| Compound | Symmetry | Theory | Mean energy of a set of vacancies [eV] |
|---|---|---|---|
| orthorhombic SmNiIr | Imma | r2SCAN | 1.50 |
| orthorhombic CaNiIn₄ | Cmcm | r2SCAN | 0.78 |